Simulation summary

Hf₂CoIn (Fm3̄m, cubic) by r2SCAN meta-GGA -> mass per unit volume 11.71 g/cm³, density of states at the Fermi level 0.11 per eV per atom
Na₃LiHf₂O₆ (C2/m, monoclinic) by r2SCAN meta-GGA -> volume per atom 11.7 Å³ per atom